Computed values

- Ca2Cu4AlGe3 in P-4m2, no. 115: DFT-r2SCAN unscreened free-electron (Drude) plasma energy 5.64 eV, minimum unscreened ħω_p over polarizations 5.35 eV, position of the lowest plasmon resonance 14.66 eV, plasmonic quality factor −ε1/ε2 at 633 nm 0.38, solar absorptance of an opaque sample 37 %, luminous transmittance of a 10 nm thick film 36 %